First-principles data

La2H4S (R-3m) was studied in DFT-r2SCAN, where its electron effective mass m* equals 1.10 m_0. Al2B4SbPAs4 (Cm) was studied in HLE16, where its electron effective mass m* equals 0.40 m_0.